Simulation summary

[r²SCAN+rVV10] CrPSe2S2 (C2/m): site-averaged Cr spin moment (incl. induced contributions) = 3 Bohr magnetons
[DFT (r2SCAN)] TiPt3Zn2 (P4/mmm): site-averaged Ti spin moment (incl. induced contributions) = 0.79 Bohr magnetons
[DFT (r2SCAN)] Gd(SeO3)Br (Pnma): site-averaged Gd spin moment (incl. induced contributions) = 7 Bohr magnetons
[r²SCAN+U] BaMnP2O7 (P-1): site-averaged Mn spin moment (incl. induced contributions) = 5 Bohr magnetons
[r²SCAN+U] NiPd2O2(SeO4) (C2/c): site-averaged Ni spin moment (incl. induced contributions) = 2 Bohr magnetons
[DFT (r2SCAN)] Fr2AgF4 (Cmce): site-averaged Ag spin moment (incl. induced contributions) = 1 Bohr magnetons
[DFT (r2SCAN)] CaLaFeVO6 (Pc): site-averaged Fe spin moment (incl. induced contributions) = 4.75 Bohr magnetons, site-averaged V spin moment (incl. induced contributions) = 0.84 Bohr magnetons